TiSiO4 (I41md) by PBEsol → conventional cell volume 217.9 Å³, number of atoms in the cell 24
Co5Al2 (R-3m) by HSE06 (remark: doubtful) → unit cell volume (hexagonal axes) 256.7 Å³, number of atoms in the cell 21, volume per atom 12.22 Å³
Sr2Rh3Sb4 (Fmmm) by PBEsol → unit cell volume 821.1 Å³, number of atoms in the cell 36
kamiokite (Fe₂Mo₃O₈) by PBE → unit-cell volume (Z = 2) 291.2 Å³, volume per atom 11.20 Å³
VRu4Si3 (P4/mmm) by r2SCAN → volume of the unit cell (8 atoms) 100.6 Å³
hexagonal KAuCl₂ (P6₃/mmc) by AM05 → volume of the conventional unit cell 319.1 Å³, number of formula units Z 2, volume per atom 39.89 Å³
monoclinic SrHfTa₂O₈ (Cm) by PBEsol → unit-cell volume (Z = 2) 323.9 Å³
Ba2SrAs2 (P-3m1) by r2SCAN → unit cell volume 183.0 Å³, number of atoms in the cell 5